Within HSE06, ThSe2Cl2 in C2/m is found to have a calculated band gap of 1.90 eV.
YPt5Sb in P4/mmm was studied in r2SCAN, where its mean interband ε2 from 800 to 2500 nm equals 32.